Calculated properties

| Crystal | Symmetry | Theory | Result |
|---|---|---|---|
| Rb3InS3 | C2/m | r2SCAN+rVV10 shifted to the HSE06 gap | principal refractive index at 589 nm (axis inclined 38° to c) 1.92; RI at 589 nm (along b) 1.99; refractive index n at 49° from [100] (λ = 589 nm) 2.00 |
| ordered K0.5Na0.5CdBr3 | R3 | r2SCAN+rVV10 shifted to the HSE06 gap | n⊥c (λ = 589 nm) 1.96; real part of the refractive index for E ∥ c at 589 nm 1.97 |
| CaCuPuS3 | Cmcm | r2SCAN shifted to the HSE06 gap | index of refraction for a-polarized light (589 nm) 3.28; RI at 589 nm (along b) 2.61; real part of the refractive index for E ∥ c at 589 nm 2.81 |
| MnGeF4 | Pmn21 | r2SCAN+U shifted to the HSE06 gap | index of refraction for a-polarized light (589 nm) 1.64; RI at 589 nm (along b) 1.60; real part of the refractive index for E ∥ c at 589 nm 1.64 |
| WRb2OCl5 | I4mm | r2SCAN+U+rVV10 shifted to the HSE06 gap | n⊥c (λ = 589 nm) 1.92; real part of the refractive index for E ∥ c at 589 nm 1.95 |
| MoZnF6 | C2/m | r2SCAN+U+rVV10 shifted to the HSE06 gap | RI at 589 nm (along b) 1.60; principal refractive index at 589 nm (axis inclined 36° to c) 1.68; refractive index n at 49° from [100] (λ = 589 nm) 1.70 |
| Ba7H12I2 | P-6 | r2SCAN shifted to the HSE06 gap | n⊥c (λ = 589 nm) 2.07; real part of the refractive index for E ∥ c at 589 nm 2.05 |
| AgC2N5 | P21/c | r2SCAN shifted to the HSE06 gap | refractive index approximately perpendicular to (001) at a wavelength of 589 nm 1.67; RI at 589 nm (along b) 1.85; refractive index n at 5° from [100] (λ = 589 nm) 2.23 |